Calculated properties

| Compound | Symmetry | Method | Remark | Semi-local surface gap normalised to the bulk value, Eg,surf/Eg,bulk [%] |
|---|---|---|---|---|
| zinc blende GeC | #216 | derived from a search for surface states (r²SCAN) | a learned potential puts a cut that couldn't be used 0.24 J/m² lower | 19 |